Simulation summary

Crystal	Space group	Theory	Result
orthorhombic TiRh	Cmmm	r2SCAN meta-GGA	absorptive part of the interband relative permittivity at 3 eV 21; absorptive part of the interband relative permittivity at 5 eV 12
trigonal Ca3Ni2Cu2Sb4	P-3m1	r2SCAN meta-GGA	absorptive part of the interband relative permittivity at 3 eV 12; absorptive part of the interband relative permittivity at 5 eV 7.3
orthorhombic Sr2Pt9Al16	Immm	r2SCAN meta-GGA	absorptive part of the interband relative permittivity at 0.5 eV 74; absorptive part of the interband relative permittivity at 0.75 eV 46; absorptive part of the interband relative permittivity at 1 eV 32; absorptive part of the interband relative permittivity at 1.25 eV 26; absorptive part of the interband relative permittivity at 1.5 eV 21; absorptive part of the interband relative permittivity at 2 eV 12
tetragonal MoCr2PtN	P4/mmm	r2SCAN meta-GGA	absorptive part of the interband relative permittivity at 3 eV 15; absorptive part of the interband relative permittivity at 5 eV 9.7